Simulation summary

compound & space group & method & volume of the unit cell (Z = 1) [Å³] & volume per atom [Å³] \\
\hline
CaMgAsCl & Pmm2 & r²SCAN & 97.35 & 24.34 \\